First-principles data

r2SCAN run on Fe7Ni2 (P-3m1, No. 164), beryllium interstitial defect (Be_i) finished: binding energy of one added Be atom = -2.49 eV, volume that one added Be atom takes up = 11.0 Å³, change of the cell's net moment with one Be atom added = -0.72 μB
r2SCAN run on EuNiIn5 (P4/mmm, No. 123), beryllium interstitial defect (Be_i) finished: binding energy of one added Be atom = -1.00 eV, volume that one added Be atom takes up = 14.3 Å³, change of the cell's net moment with one Be atom added = 0.00 μB